Simulation summary

[r²SCAN+rVV10] SrPdPtBi2 [No. 11]: density ρ = 10.66 g/cm³, energy relative to competing phases = 22 meV/atom, atomisation energy per atom = 4.14 eV per atom, N(E_F) = 0.43 per eV per atom
[r2SCAN meta-GGA] LiAgZnIn [No. 216]: density ρ = 7.200 g/cm³, ⟨d_NN⟩ = 2.806 angstrom, cell parameter a = 6.480 angstrom, average distance from the Li site to its 8 nearest neighbors = 2.806 angstrom
[r²SCAN+U] ordered Hf0.2Ti0.8O2 [No. 113]: density ρ = 5.40 g/cm³, energy relative to competing phases = 28 meV/atom
[r²SCAN+U] Ni(BF4)F [C2/c]: density ρ = 3.37 g/cm³, energy relative to competing phases = -7 meV/atom
[r2SCAN meta-GGA] CoCuP [No. 216]: density ρ = 6.997 g/cm³, ⟨d_NN⟩ = 2.278 angstrom, cell parameter a = 5.262 angstrom, average distance from the P site to its 8 nearest neighbors = 2.278 angstrom
[r2SCAN meta-GGA] Co2Ni3PtGe6 [Pm]: density ρ = 9.625 g/cm³, ⟨d_NN⟩ = 2.389 angstrom, cell parameter a = 5.856 angstrom, lattice parameter b = 3.361 angstrom, c-axis length = 8.112 angstrom, cell angle beta (conventional cell) = 92.26 deg
[r2SCAN meta-GGA] ScHfAu4 [Cmmm]: density ρ = 15.35 g/cm³, energy relative to competing phases = -33 meV/atom, atomisation energy per atom = 4.77 eV per atom, N(E_F) = 0.18 per eV per atom
[r2SCAN meta-GGA] CaCdO2 [No. 227]: density ρ = 5.74 g/cm³, energy relative to competing phases = 3 meV/atom, atomisation energy per atom = 4.46 eV per atom
[r2SCAN meta-GGA] Ta48MnSi15 [No. 1]: density ρ = 14.09 g/cm³, energy relative to competing phases = 81 meV/atom, atomisation energy per atom = 7.49 eV per atom, N(E_F) = 0.51 per eV per atom
[r²SCAN+rVV10] BaSr2GeO4(O2) [No. 36]: density ρ = 5.10 g/cm³, atomisation energy per atom = 5.26 eV per atom
[r2SCAN meta-GGA] Zr2GeO6 [P-1]: density ρ = 5.96 g/cm³, energy relative to competing phases = 29 meV/atom, atomisation energy per atom = 6.67 eV per atom
[r²SCAN+D4] LiH2SeI [No. 51]: density ρ = 3.39 g/cm³, energy relative to competing phases = 26 meV/atom